Computed values

Q: What does r2SCAN+U give for monoclinic Bi2NiMnO6 (No. 15)?
A: The square root of the per-axis mean-square displacement (MSD) of Bi at 298 K is 0.078 angstrom, the square root of the per-axis mean-square displacement (MSD) of Ni at 298 K is 0.067 angstrom, the square root of the per-axis mean-square displacement (MSD) of Mn at 298 K is 0.058 angstrom and the square root of the per-axis mean-square displacement (MSD) of O at 298 K is 0.085 angstrom.

Task: estimate the r2SCAN+rVV10 result for the hexagonal MoTe2 (0001)/Ba2TiO4 (010) interface.
Answer: W_sep 0.287 J m-2, shortest interatomic distance across the interface 3.20 angstrom and interface dipole 0.584 eV

Task: estimate the DFT (r2SCAN) result for trigonal MnFeRu2Ga2 (01-12) (No. 164).
Answer: γ_surf 1.9 J m-2

Task: estimate the DFT (r2SCAN) result for hexagonal Ce3CdAlS7 (No. 173) (absolute temperature 600 K).
Answer: median free path of the heat carriers 16 nm, v_median of heat-carrying phonons 2.3 km s⁻¹ and median relaxation time τ of the heat carriers 5.9 ps

Task: estimate the DFT (r2SCAN) result for monoclinic KHC5O4S2 (No. 14).
Answer: calculated VBM–CBM gap 1.0 eV

Q: What does DFT (r2SCAN) give for the (10-11) surface of La9In3C2 (P-3m1) (ending in La3In3 over La6C2)?
A: The work function is 2.8 eV.

Q: What does r2SCAN+D3(BJ) give for trigonal W2MoSe4Te2 (No. 156) (biaxially strained by -0.75% in the (0001) plane)?
A: The calculated VBM–CBM gap is 0.8 eV.

Q: What does DFT (r2SCAN) give for orthorhombic La3Al2Ge2 (No. 71) (remark: metallic, and in good metals electrons carry most of the heat)?
A: The Pugh's ductility index (B/G) is 1.44, the vl is 4.79 km s⁻¹, the shear wave velocity is 2.88 km s⁻¹, the Debye velocity is 3.18 km s⁻¹, the Debye characteristic temperature is 319 K and the minimum lattice contribution to the thermal conductivity is 0.67 W m-1 K-1.

Task: estimate the DFT (r2SCAN) result for orthorhombic Nb3NiB7 (No. 63).
Answer: Re εr at 633 nm wavelength -3.2 and imaginary part of the dielectric function at 633 nm 26

Q: What does r2SCAN, quasi-harmonic to first order give for hexagonal CaNi2Al (No. 194)?
A: The average linear CTE at 300 K (r2SCAN) is 11.57 ×10⁻⁶ K⁻¹, the r2SCAN average linear TEC in the range 300–1000 K is 12.4 ×10⁻⁶ K⁻¹, the mode-averaged Grüneisen parameter at 300 K calculated with the r²SCAN functional is 1.04 and the constant-volume thermal pressure coefficient at 300 K from the r2SCAN functional is 2.24 MPa/K.

Q: What does DFT (r2SCAN) give for orthorhombic TiTaMo (No. 63)?
A: The ħω_p (intraband, unscreened) is 5.08 eV, the lowest of the three principal unscreened plasma energies is 3.78 eV, the lowest plasmon energy is 14.42 eV, the LSPR quality factor −ε′/ε″ (λ = 633 nm) is 0.27, the αs (opaque sample) is 36 % and the light transmittance τv of a 10 nm layer is 22 %.

Q: What does DFT (r2SCAN) give for tetragonal Ni12Al4C (No. 123)?
A: The cell volume per atom is 11 Å3/atom.